First-principles data

With r2SCAN+rVV10, we obtain for arsenopyrite-type RhP2 (P21/c) a magnetic moment of 0.00 μB/formula unit. With r²SCAN, we obtain for BaLaFe2O5 (P4/mmm) (remark: other calculations of this phase find no net moment) a magnetic moment of 8.90 μB/formula unit. Calculations on HfFePd6 (P4/mmm) with HSE12s yield a magnetic moment of 4.52 μB/formula unit. With r²SCAN, we obtain for Fe3Si2 (R-3m) (remark: other calculations of this phase find no net moment) a magnetic moment of 5.68 μB/formula unit. Calculations on CoCl2 (I-42d) with r2SCAN+U yield a magnetic moment of 0.00 μB/formula unit. Calculations on Ba3In(BO3)3 (R-3) with r²SCAN yield a magnetic moment of 0.00 μB/formula unit. With r²SCAN, we obtain for PaZn3 (P6_3/mmc) a magnetic moment of 0.00 μB/formula unit. With r2SCAN+rVV10, we obtain for Au3In2Bi (Cmcm) a magnetic moment of 0.00 μB/formula unit.